Calculated properties

With an estimate of Ce³⁺'s light (r2SCAN+U ΔSCF and a learned potential's force constants), we obtain for CaZnF4 (I41/a) an estimated ΔE_Stokes(Ce³⁺) of 0.17 eV and an estimated spectral width of each of the two luminescence bands of trivalent cerium at 300 K of 165 meV.